First-principles data

AuIn4P2 (C2/m) | SG4 | cell volume V 323.0 Å³ | number of formula units Z 2